{"compound": "CuNi4La", "space_group": "No. 187", "method": "DFT (r2SCAN)", "a-axis lattice constant [angstrom]": 5.002, "cell parameter along the c axis [angstrom]": 3.935}
{"compound": "Cu2GeTe3(121) [Imm2] on GaPO4(10-10) [P3_121]", "method": "r²SCAN+rVV10", "shortest nearest-neighbor distance across the interface [angstrom]": 1.85}